orthorhombic Ca2O4Si [Fddd]
functional: HSE06
cell volume V: 737.3 Å³
number of atoms in the cell: 56

monoclinic BiCl6Cs3 [P21/c]
functional: PBE
volume of the unit cell (Z = 2): 821.8 Å³
volume per atom: 41.09 Å³

Sr2CaWO6 [P21/c]
functional: HSE06
cell volume (Z = 2): 276.8 Å³

monoclinic CsF6InZr [C2]
functional: optB88-vdW
remark: doubtful: it relaxed to a cell whose proportions differ from the given one's by over 8%
conventional cell volume (18 atoms): 412.5 Å³

MgAl2F8 [C2/m]
functional: PBEsol+D3(BJ)
unit cell volume (22 atoms): 288.4 Å³
volume per atom: 13.11 Å³

WC-type NV [P-6m2]
functional: revPBE
cell volume: 17.42 Å³
number of formula units Z: 1

tetragonal Co2FeNi [I-4m2]
functional: r2SCAN
cell volume V (8 atoms): 87.52 Å³

tetragonal AgAu5Sb [P4/mmm]
functional: PBEsol
cell volume V: 133.6 Å³
number of atoms in the cell: 7

monoclinic AlB2Ni2 [P2/m]
functional: SOGGA
unit-cell volume (5 atoms): 45.16 Å³

hexagonal Si2TiW [P-6m2]
functional: PBE
cell volume: 60.07 Å³
number of formula units Z: 1

B1 SeY
functional: PBEsol
volume of the conventional unit cell (8 atoms): 183.7 Å³

orthorhombic CuLa2Ni3ScTh [Pmm2]
functional: r2SCAN
unit-cell volume: 171.3 Å³
number of atoms in the cell: 8
volume per atom: 21.41 Å³